* CdZn$_{5}$S$_{4}$Te$_{2}$ (R3, rhombohedral): Stillinger-Weber (force field) unit cell volume (hexagonal axes) 852.7 Å³, number of atoms in the cell 36
* rubidium potassium gold oxide (Rb$_{2}$K$_{4}$Au$_{2}$O) (I4/mmm, tetragonal): r2SCAN meta-GGA unit-cell volume (18 atoms) 656.6 Å³
* RhCuSe4 (P2/m): GGA-PBEsol unit cell volume 116.6 Å³, number of formula units Z 1, volume per atom 19.43 Å³
* Nb3Rh2Pt (P4/mmm): r²SCAN+SOC conventional cell volume (Z = 1) 94.78 Å³